First-principles data

r²SCAN+rVV10 run on ZrSe2 (P-6m2) finished: unit-cell volume (12 atoms) = 310.6 Å³
r²SCAN+rVV10 run on UBa₂Na₃Se₆ (C2/m) finished: volume of the conventional unit cell (Z = 2) = 706.1 Å³
PET-OMat-S (machine-learned potential) run on Mg2Ni (I4/mcm) finished: unit cell volume = 204.9 Å³, number of atoms in the cell = 12, volume per atom = 17.08 Å³
PET-OMAD-S (machine-learned potential) run on ordered Sr₀.₅Ca₀.₅TiO₃ (P4/mmm) finished: volume of the conventional unit cell (10 atoms) = 115.4 Å³
DFT (PBEsol) run on In₃CuRh₂La₃ (P6̄2m) finished: cell volume V = 200.9 Å³, number of atoms in the cell = 9, volume per atom = 22.33 Å³
PBEsol+U run on La₂Si₂O₇ (C2/m) finished: unit cell volume = 320.2 Å³, number of atoms in the cell = 22
PET-OMat-S (machine-learned potential) run on Si₃C₂Ge (Pm) finished: unit cell volume = 162.0 Å³, number of formula units Z = 2
HISS run on La4Mg3Ga (R-3m) finished: volume of the conventional unit cell (hexagonal axes) = 729.7 Å³, number of formula units Z = 3, volume per atom = 30.40 Å³
r²SCAN+U run on Bi₂V₃P₆O₂₄ (P1) finished: volume of the unit cell = 457.8 Å³, number of atoms in the cell = 35, volume per atom = 13.08 Å³
r²SCAN+rVV10 run on wurtzite MgSe (P63mc) finished: cell volume = 103.9 Å³, number of formula units Z = 2, volume per atom = 25.98 Å³
OFR2 run on MoP (P-6m2) finished: volume of the unit cell (2 atoms) = 28.66 Å³
PET-MAD-S 1.6+D3(BJ) (machine-learned potential) run on Sn₃GeSe₈ (C2/m) finished: cell volume = 606.6 Å³, number of formula units Z = 2
DFT (PBEsol) run on Nb₃W₄ (R3m) finished: conventional cell volume (hexagonal axes) = 343.1 Å³, number of atoms in the cell = 21
rev-vdW-DF2 run on 2H-WSe₂ finished: unit-cell volume = 123.7 Å³, number of atoms in the cell = 6
MACE-MPA-0 (machine-learned potential) run on NbScSrBaO₆ (P4/nmm) finished: volume of the conventional unit cell (Z = 2) = 284.2 Å³
DFT (PBE) run on Li2CdGeO4 (Pmn21) finished: cell volume (Z = 2) = 193.9 Å³
r²SCAN+rVV10 run on KSbO₂ (C2/c) finished: unit cell volume (Z = 4) = 289.4 Å³
GFN1-xTB (tight binding) run on SnSi₂ (P3̄m1) finished: unit cell volume (Z = 2) = 149.2 Å³
HSE12s run on InAs (P6₃/mmc) finished: conventional cell volume (4 atoms) = 91.80 Å³
SevenNet-0 (machine-learned potential) run on alpha-cristobalite SiO₂ (P4₁2₁2) finished: volume of the unit cell (12 atoms) = 184.3 Å³
r²SCAN+rVV10 run on Mg₉Sb₂AsN₃ (P3̄m1) finished: unit cell volume = 236.7 Å³, number of atoms in the cell = 15
r²SCAN+rVV10 run on CuK₅Sb₂ (R3̄m) finished: cell volume V (hexagonal axes, 24 atoms) = 838.1 Å³
r2SCAN meta-GGA run on LaPaPd2Si6 (P4mm) finished: volume of the unit cell (10 atoms) = 178.0 Å³, volume per atom = 17.80 Å³
SevenNet-l3i5 (machine-learned potential) run on CuUSb₂ (P4/nmm) finished: volume of the unit cell (Z = 2) = 178.1 Å³